Calculations on VSbO<sub>2</sub>Cl (P2<sub>1</sub>/m) with r²SCAN+U yield a unit cell volume of 159.3 Å³ and a number of formula units Z of 2.
With PET-MAD-S 1.6 (machine-learned potential), we obtain for Ni<sub>4</sub>HfS<sub>4</sub> (I-42m) a unit cell volume of 294.0 Å³ and a number of atoms in the cell of 18.
Calculations on carbon (C) (Fd-3m) with GFN1-xTB (tight binding) yield a unit cell volume (8 atoms) of 44.53 Å³ and a volume per atom of 5.566 Å³.
With MACE-MPA-0 (machine-learned potential), we obtain for Pt<sub>3</sub>ReO<sub>6</sub> (Cmmm) a unit cell volume (Z = 2) of 238.6 Å³ and a volume per atom of 11.93 Å³.
Calculations on Cs3K3Te2Se4 (P-62m) with r²SCAN+rVV10 yield a unit cell volume (12 atoms) of 502.0 Å³ and a volume per atom of 41.83 Å³.
Calculations on Fe<sub>3</sub>K<sub>4</sub>F<sub>12</sub> (R-3m) with HSE yield a unit cell volume (hexagonal axes) of 824.2 Å³ and a number of atoms in the cell of 57.
Calculations on In3GaSe3S (Pm) with PBE+D3(BJ) yield a unit cell volume of 218.0 Å³ and a number of atoms in the cell of 8.
With GGA-PBEsol, we obtain for PbHgSTe (I-4m2) a unit cell volume (16 atoms) of 428.8 Å³.
Calculations on Ti<sub>4</sub>Si (P4/nmm) with r²SCAN yield a unit cell volume of 167.7 Å³ and a number of formula units Z of 2.
With DFT-LDA, we obtain for In<sub>2</sub>NSb (P-4m2) a unit cell volume of 183.6 Å³ and a number of formula units Z of 2.
Calculations on GaAu<sub>6</sub>Pd (I4/mmm) with r²SCAN yield a unit cell volume (16 atoms) of 270.7 Å³ and a volume per atom of 16.92 Å³.
Calculations on Al<sub>2</sub>NiCo<sub>2</sub> (R3m) with EAM (force field) yield a unit cell volume (hexagonal axes, Z = 3) of 190.5 Å³.
With r²SCAN+rVV10, we obtain for (H3O)F (Pnma) a unit cell volume (20 atoms) of 145.0 Å³.
With r²SCAN, we obtain for beta-molybdenum diboride a unit cell volume (hexagonal axes) of 164.1 Å³ and a number of formula units Z of 6.
With MACE-MPA-0 (machine-learned potential), we obtain for In<sub>2</sub>Sc<sub>3</sub>N<sub>5</sub> (C2/m) a unit cell volume of 241.1 Å³ and a number of formula units Z of 2.
Calculations on Ag7AsS6 (P213) with revTPSS yield a unit cell volume of 1123 Å³, a number of atoms in the cell of 56 and a volume per atom of 20.05 Å³.
With DFT-LDA, we obtain for cubic barium titanium oxide (Pm-3m) a unit cell volume of 61.46 Å³, a number of formula units Z of 1 and a volume per atom of 12.29 Å³.
Calculations on C<sub>30</sub>H<sub>22</sub>Co<sub>2</sub>N<sub>4</sub>O<sub>10</sub> (P-1) with r²SCAN+rVV10 yield a unit cell volume (68 atoms) of 639.9 Å³.
With r²SCAN, we obtain for CaBa<sub>2</sub>H<sub>6</sub> (Cmce) a unit cell volume of 679.3 Å³ and a number of formula units Z of 4.
Calculations on Au<sub>3</sub>RbSi (R3m) with r²SCAN yield a unit cell volume (hexagonal axes) of 351.5 Å³ and a number of formula units Z of 3.
Calculations on Y6MgSi2Se14 (P3) with r²SCAN yield a unit cell volume (23 atoms) of 553.1 Å³.
With r²SCAN, we obtain for NbFeNaSe<sub>3</sub> (P2<sub>1</sub>/m) a unit cell volume of 252.4 Å³ and a number of formula units Z of 2.
With DFT-LDA, we obtain for Ga<sub>5</sub>PdSc (P4/mmm) a unit cell volume (Z = 1) of 114.6 Å³ and a volume per atom of 16.37 Å³.
With SevenNet-0 (machine-learned potential), we obtain for BiAg<sub>6</sub>SbSe<sub>6</sub> (R3) a unit cell volume (hexagonal axes, Z = 3) of 1091 Å³.